zinc blende GaN, -1.6% uniaxial deformation along [110] by MACE-MPA-0 (machine-learned potential) -> E_strain 2.364 meV per atom, uniaxial stress (+ tensile, − compressive) -4.066 GPa
AsGaIn2Sb2 (space group No. 44) by GGA-PBEsol -> softest optical mode frequency at q = 0 (negative if unstable) 38.66 cm^-1, isotropic average of the lattice thermal conductivity tensor at 300 K 8.603 W m-1 K-1, mean phonon thermal conductivity κ_ph at 300 K, excluding phonon-isotope scattering 8.643 W m-1 K-1
Se2TeZn3 (space group No. 156) by r²SCAN -> harmonic mean of the directional hole effective masses 0.307 m₀
Mg2MnNb2O8 (space group No. 15), at T = 300 K by r2SCAN+U -> frequency below which phonons contribute 50% of κ_L 72 cm^-1, frequency below which phonons contribute 90% of κ_L 259 cm^-1